First-principles data

nickel platinum silicide (Ni4Pt2Si3) [Amm2, No. 38] was studied in MACE-MPA-0 (machine-learned potential), where its volume of the unit cell equals 227.8 Å³ and its number of formula units Z equals 2.
Within DFT (PBEsol), α-CsCl [Pm-3m, No. 221] is found to have a cell volume (2 atoms) of 67.46 Å³.
OsCs2O2F4 [I4/mmm, No. 139] was studied in r2SCAN+rVV10, where its unit-cell volume equals 356.9 Å³ and its number of atoms in the cell equals 18.
niobium vanadium carbide (Nb2VC2) [P4/mbm, No. 127] was studied in HSE06 hybrid DFT, where its volume of the conventional unit cell equals 109.3 Å³ and its number of formula units Z equals 2.
Ba3In4O9 [R32] was studied in PBEsol+D3, where its cell volume (hexagonal axes) equals 740.6 Å³ and its number of atoms in the cell equals 48.
Within DFT (PBEsol), La9Co2Bi9 [I4/mmm] is found to have a conventional cell volume of 1288 Å³, a number of formula units Z of 2 and a volume per atom of 32.19 Å³.
intermetallic MoPt [Pmma, No. 51] was studied in DFT (PBEsol), where its cell volume equals 59.50 Å³ and its number of formula units Z equals 2.
intermetallic WReNi2Ir2 [P2_1/m, No. 11] was studied in r2SCAN meta-GGA, where its cell volume V equals 159.1 Å³ and its number of atoms in the cell equals 12.
Within r2SCAN meta-GGA, Sn3Mg4GeP8 [P1, No. 1] is found to have a volume of the conventional unit cell of 388.9 Å³, a number of formula units Z of 1 and a volume per atom of 24.30 Å³.
Within HSE06 hybrid DFT, hafnium tantalum oxide (Hf4Ta2O13) [P1, No. 1] is found to have a cell volume of 399.0 Å³, a number of atoms in the cell of 38 and a volume per atom of 10.50 Å³.
lanthanum aluminum carbide (La3AlC) [Pm-3m, No. 221] was studied in AM05, where its unit cell volume (Z = 1) equals 135.4 Å³ and its volume per atom equals 27.07 Å³.
Within PET-OMat-S (machine-learned potential), GeO2 [C2/c, No. 15] is found to have a unit-cell volume (24 atoms) of 398.9 Å³.
Within r2SCAN meta-GGA, RbCsSiBrI5 [Imm2, No. 44] is found to have a unit cell volume (18 atoms) of 738.8 Å³.
intermetallic Ca3Pd2Zn3 [Cmcm, No. 63] was studied in r2SCAN meta-GGA, where its unit-cell volume (Z = 4) equals 692.5 Å³.
yttrium platinum arsenide (Y2PtAs) [Cmcm, No. 63] was studied in r2SCAN+rVV10, where its unit cell volume (Z = 4) equals 373.3 Å³ and its volume per atom equals 23.33 Å³.
intermetallic Ca3Al [Pnma, No. 62] was studied in r2SCAN meta-GGA, where its unit cell volume (16 atoms) equals 559.5 Å³ and its volume per atom equals 34.97 Å³.
rubidium gold iodide (Rb3AuI2) [I4/mmm, No. 139] was studied in DFT (PBEsol), where its unit-cell volume equals 555.9 Å³, its number of atoms in the cell equals 12 and its volume per atom equals 46.32 Å³.
ordered In0.75Ga0.25P0.25Sb0.75 [Pm, No. 6] was studied in DFT (PBEsol), where its unit-cell volume equals 245.3 Å³ and its number of atoms in the cell equals 8.
Within r2SCAN meta-GGA, NbTaTi2Al2O12 [Cm, No. 8] is found to have a unit cell volume of 372.6 Å³, a number of formula units Z of 2 and a volume per atom of 10.35 Å³.
Within r2SCAN meta-GGA, Li2GeS3 [Cmc21] is found to have a conventional cell volume of 490.3 Å³, a number of formula units Z of 4 and a volume per atom of 20.43 Å³.
Ba2SrCa3As6 [R32] was studied in PET-MAD-S 1.6+D3(BJ) (machine-learned potential), where its cell volume (hexagonal axes) equals 1077 Å³, its number of atoms in the cell equals 36 and its volume per atom equals 29.92 Å³.
Within r2SCAN meta-GGA, intermetallic Ir3Zn5 [I4/mmm, No. 139] is found to have a volume of the unit cell (Z = 2) of 217.1 Å³.
Within rev-vdW-DF2, molybdenum tin sulfide (Mo2SnS6) [P3m1, No. 156] is found to have a volume of the unit cell of 173.1 Å³ and a number of atoms in the cell of 9.
α-MoB was studied in PET-OMAD-S (machine-learned potential), where its cell volume V (Z = 8) equals 162.6 Å³.